Computed values

Cd2ZnS3 (space group Imm2) / r2SCAN+D4 / conventional cell volume (Z = 2): 276.1 Å³